First-principles data

Within PET-MAD-S 1.6 (machine-learned potential), AsS3Sb3 in P21/m is found to have a modulus of rigidity (Hill average) of 11.88 GPa, a polycrystalline Young's modulus (Hill) of 29.48 GPa, a Poisson's ratio (Voigt–Reuss–Hill average) of 0.241, a vL (polycrystal) of 2.729 km/s, a S-wave velocity of the polycrystalline material of 1.594 km/s and a Debye temperature from elastic constants of 175.0 K. AgO2Pt in C2/m was studied in r2SCAN meta-GGA, where its mean Bader charge on silver atoms equals 0.58 e, its mean Bader charge on platinum atoms equals 1.24 e and its mean Bader charge on oxygen atoms equals -0.91 e. Fe3Zn4 in P63/m was studied in r2SCAN meta-GGA, where its enthalpy of formation equals 0.0 eV/atom. Li7O6Ta in R3 was studied in HSE06 hybrid DFT, where its theoretical band gap equals 6.1 eV. The point defect Mg_In in In2Se6Zn3 in R3 (crystallographic site 3a located at 0, 0, 0.16) was studied in r2SCAN+rVV10 with HSE06 band edges (remark: further charges may be stable), where its number of unpaired electrons (q = 0) equals 1 and its number of unpaired electrons (q = -1) equals 0.00. Hole transport in FH3KO3P in P21/c was studied in HSE06 with spin–orbit coupling (remark: The holes are so heavy that they may hop rather than move in bands, which the calculation assumes), where its 300 K Seebeck coefficient when doped to 1e+18 carriers per cubic centimeter equals 747 uV/K, its 300 K Seebeck coefficient when doped to 1e+19 carriers per cubic centimeter equals 548 uV/K, its 300 K Seebeck coefficient when doped to 1e+20 carriers per cubic centimeter equals 350 uV/K and its 300 K Seebeck coefficient when doped to 1e+21 carriers per cubic centimeter equals 148 uV/K. Within r2SCAN meta-GGA, Ag3AuIn3O8 in P-1 is found to have a mean Bader charge on silver atoms of 0.57 e, a mean Bader charge on gold atoms of 1.38 e, a mean Bader charge on indium atoms of 1.95 e and a mean Bader charge on oxygen atoms of -1.12 e. TlAuCl2 in R-3m was studied in r2SCAN shifted to the HSE06 gap with spin–orbit coupling, where its index of refraction at 589 nm for light polarized perpendicular to the c-axis equals 2.04 and its refractive index for 589 nm light polarised parallel to the c-axis equals 2.34. SSe3TaW in P-3m1 (at p = 8 GPa) was studied in r2SCAN+D3(BJ), where its density of states within about 0.4 eV of the Fermi energy equals 0.323 states/eV per atom. Cl8Li2PuSr in P2/m was studied in r2SCAN+rVV10, where its ΔE_hull equals 72 meV atom⁻¹, its E_coh equals 3.88 eV/atom, its theoretical density equals 3.31 g cm⁻³ and its spin-orbit-corrected formation energy per atom equals -2.273 eV/atom. Co3Nb6NiSi2 in R-3m was studied in r2SCAN meta-GGA, where its enthalpy of formation equals -0.4 eV/atom. Within r2SCAN+U, FeNi2O24P6Ti3 in R3 is found to have a CBM effective mass of 40.00 mₑ.